Computed values

## P-3m1 PtSe2(0001) on Cc Cu2GeS3(010)
r2SCAN+rVV10 results
shortest distance across: 3.20 Å
interface dipole: 0.00 eV

## Pm-3m NbRh3 (111)/P2_1/c zirconia (110) junction
r2SCAN+rVV10 results
shortest distance across: 1.98 Å
interface dipole: 1.62 eV

## Fm-3m platinum (111)/Imma magnesium heptaboride (011) junction
r2SCAN+rVV10 results
shortest distance across: 2.09 Å
interface dipole: 0.788 eV

## P4/nmm SmSF (001)/Fd-3m germanium (100) junction
r2SCAN+rVV10 results
shortest distance across: 2.54 Å
interface dipole: -0.217 eV

## P2_1/c Co2Al9 (101)/P6_3/mmc molybdenum diselenide (0001) junction
r2SCAN+rVV10 results
shortest distance across: 2.29 Å
interface dipole: -0.22 eV

## P6_3/mmc magnesium (10-11)/Fm-3m calcium oxide (100) junction
r2SCAN+rVV10 results
shortest distance across: 2.12 Å
interface dipole: 2.81 eV

## Pm-3m ruthenium aluminide (111)/Fm-3m potassium iodide (100) junction, fit 2
r2SCAN+rVV10 results
shortest distance across: 2.78 Å
interface dipole: 1.91 eV

## Fm-3m calcium (111)/R-3m KLaTe2 (10-14) junction
r2SCAN+rVV10 results
shortest distance across: 3.20 Å
interface dipole: 0.0412 eV